DFT results

## 1T-VSe2 [P-3m1]
r²SCAN+rVV10 results
remark: the magnetic order is undecided
net magnetization: 0.36 μB per atom

## Cu₂OCl₂ [Fddd]
r2SCAN meta-GGA results
net magnetization: 0.00 μB per atom